Simulation summary

With SG4, we obtain for CdSc2Ag (space group P4/mmm) a conventional cell volume of 81.58 Å³ and a number of formula units Z of 1. With r2SCAN+rVV10, we obtain for MgCdZn2Se4 (space group I-42m) a unit-cell volume of 395.4 Å³ and a number of formula units Z of 2. Calculations on K3NiGe5 (space group R32) with DFT (r2SCAN) yield a volume of the conventional unit cell (hexagonal axes) of 721.4 Å³ and a number of formula units Z of 3. Calculations on In3GaN4 (space group I-42m) with PET-OMat-S+D3(BJ) (machine-learned potential) yield a unit-cell volume of 233.3 Å³, a number of formula units Z of 2 and a volume per atom of 14.58 Å³. With WC, we obtain for La2Cl3Br3 (space group P-6) a unit-cell volume (8 atoms) of 223.5 Å³. Calculations on Zn3FeScO6 (space group R3m) with r2SCAN+U yield a conventional cell volume (hexagonal axes, Z = 3) of 383.8 Å³. Calculations on Rb2Ra2SO2 (space group C2/m) with DFT (LDA) yield a volume of the unit cell (Z = 2) of 420.7 Å³ and a volume per atom of 30.05 Å³. Calculations on Mg2SSe (space group P3m1) with PET-OMat-S (machine-learned potential) yield a cell volume V (4 atoms) of 99.84 Å³. With DFT (r2SCAN), we obtain for MnPd4Al5 (space group P4/mmm) a unit cell volume (Z = 1) of 142.1 Å³. With r2SCAN+rVV10, we obtain for LiYbSb (space group Pnma) a unit-cell volume (Z = 4) of 278.5 Å³ and a volume per atom of 23.21 Å³. With r2SCAN+D4, we obtain for YInSe3 (space group R3m) a volume of the conventional unit cell (hexagonal axes) of 433.4 Å³, a number of atoms in the cell of 15 and a volume per atom of 28.89 Å³. Calculations on LaCrO3 (space group P63/mmc) with SevenNet-0 (machine-learned potential) yield a unit cell volume of 146.4 Å³, a number of formula units Z of 2 and a volume per atom of 14.64 Å³.